Ni3PtAl8 [Pm-3m, No. 221] / SevenNet-0 (machine-learned potential) / unit cell volume (Z = 1) 186.8 Å³
Gd2CuAl [Fm-3m, No. 225] / DFT-PBE / cell volume V (16 atoms) 373.3 Å³
LiMg2GaSe4 [I-42m, No. 121] / r2SCAN+rVV10 / unit cell volume 394.1 Å³ / number of formula units Z 2
Sn2PbSSeTe [I4mm, No. 107] / DFT-PBEsol / volume of the conventional unit cell (Z = 2) 333.9 Å³
BaCu2Se2 [I4/mmm] / PBE+D3 / unit cell volume 211.3 Å³ / number of atoms in the cell 10
Ba12Sm4Co5Al3O30 [P1, No. 1] / DFT-r2SCAN / unit-cell volume 825.1 Å³ / number of formula units Z 1
Fe7Au9 [I4/mmm, No. 139] / DFT-PBEsol (remark: not the ground state) / unit cell volume (Z = 2) 482.3 Å³ / volume per atom 15.07 Å³
TaMoAs2 [Imm2] / DFT-PBEsol / conventional cell volume 131.3 Å³ / number of formula units Z 2
yttrium digermanate (Y2Ge2O7) [C2/m, No. 12] / DFT-r2SCAN / volume of the conventional unit cell 310.1 Å³ / number of formula units Z 2
Na3Li8Er3O10 [C2/c, No. 15] / DFT-r2SCAN / conventional cell volume 1008 Å³ / number of atoms in the cell 96 / volume per atom 10.50 Å³
Ti4PN2S [P-6m2, No. 187] / optB88-vdW / unit cell volume 97.92 Å³ / number of atoms in the cell 8
BaCaGa4O8 [Imm2] / DFT-PBEsol / unit-cell volume (28 atoms) 386.7 Å³ / volume per atom 13.81 Å³
CaNi3SiGe3O12 [R-3, No. 148] / PET-OMat-S (machine-learned potential) / cell volume V (hexagonal axes) 573.6 Å³ / number of formula units Z 3 / volume per atom 9.560 Å³
Ca2SSe [R3m, No. 160] / OFR2 / unit-cell volume (hexagonal axes) 289.3 Å³ / number of formula units Z 3 / volume per atom 24.11 Å³
Mn2PtAl [I4/mmm] / DFT-r2SCAN / volume of the conventional unit cell (Z = 4) 229.8 Å³
Rb2HgBr3Cl [Cm] / DFT-HSE06 / volume of the unit cell 511.4 Å³ / number of atoms in the cell 14 / volume per atom 36.53 Å³
ZrNb2Te6 [C2/m, No. 12] / rev-vdW-DF2 / unit cell volume 491.8 Å³ / number of atoms in the cell 18
Ni3Ir4 [I4/mmm, No. 139] / MACE-MPA-0 (machine-learned potential) / cell volume (14 atoms) 184.3 Å³
Ba2MgAu [Amm2, No. 38] / DFT-PBEsol / unit cell volume 290.2 Å³ / number of atoms in the cell 8
NaAg2Bi3S6 [C2/m] / DFT-r2SCAN / unit cell volume (24 atoms) 546.2 Å³ / volume per atom 22.76 Å³
2H-SnS2 [P-3m1] / HSE06+D3 / volume of the unit cell 65.31 Å³ / number of formula units Z 1
In3PAs2 [I-4m2, No. 119] / MN15 / volume of the conventional unit cell (Z = 2) 321.8 Å³
La3CuO2S3 [Pnma, No. 62] / AM05 / unit-cell volume 670.3 Å³ / number of atoms in the cell 36
anti-ThCr2Si2-type Er2BiO2 [I4/mmm] / DFT-HSE06 / unit-cell volume 198.1 Å³ / number of formula units Z 2
iridium ditelluride (IrTe2) [P-3m1, No. 164] / r2SCAN+D4 / volume of the unit cell (3 atoms) 73.23 Å³
MnRu [Pm-3m] / DFT-r2SCAN / unit-cell volume 26.84 Å³ / number of formula units Z 1
Sc3CoAu [Fmmm] / DFT-r2SCAN / volume of the unit cell (40 atoms) 764.0 Å³ / volume per atom 19.10 Å³
Sc4Pd7Ge6 [Im-3m, No. 229] / DFT-r2SCAN / unit cell volume (Z = 2) 564.7 Å³
C5Ge2Si3 [R3m, No. 160] / GFN1-xTB (tight binding) (remark: doubtful: it relaxed to a cell whose proportions differ from the given one's by over 8%) / volume of the unit cell (hexagonal axes) 362.1 Å³ / number of formula units Z 3 / volume per atom 12.07 Å³
AuInSb [I4mm] / DFT-HSE06 / conventional cell volume (6 atoms) 139.0 Å³
marcasite-type OsAs2 / PBE0 / unit cell volume 100.7 Å³ / number of atoms in the cell 6 / volume per atom 16.78 Å³
OH2Cl2 [Cm] / rev-vdW-DF2 / unit cell volume 157.8 Å³ / number of atoms in the cell 10